According to r²SCAN+U, CoF8Ti in Cm, #8 has a density of 3.33 g/cc and a formation energy ΔEcp relative to the most competing phases of 35 meV/atom.
At the r²SCAN+rVV10 level, BaI4K2 in I-42d, #122 shows a density of 4.19 g/cc, a formation energy ΔEcp relative to the most competing phases of 3 meV/atom and a crystal binding energy relative to isolated atoms of 3.27 eV atom⁻¹. As measured, BaI4K2 (I-43d) has a density of 4.12 g/cm³ (Eu2+-doped).
At the r²SCAN+rVV10 level, Ag2BaS4Ti in I-42m, #121 shows a density of 4.64 g/cc, a formation energy ΔEcp relative to the most competing phases of 26 meV/atom and a crystal binding energy relative to isolated atoms of 4.47 eV atom⁻¹.
At the DFT (PBE) level, O7P2V in P21/m, #11 shows a density of 3.58 g/cc, a formation energy ΔEcp relative to the most competing phases of 234 meV/atom and a crystal binding energy relative to isolated atoms of 5.39 eV atom⁻¹.